{"formula": "orthorhombic SrAg₂SnSe₄", "sg": "I222, #23", "xc": "r2SCAN+rVV10 shifted to the HSE06 gap", "long-wavelength refractive index": 2.73, "high-frequency relative permittivity": 7.45, "n(589 nm)": 3.13, "Δn (long-wavelength limit)": 0.280, "birefringence at 589 nm": 0.462, "absorption threshold for vertical transitions at α = 1 μm⁻¹ [eV]": 1.76}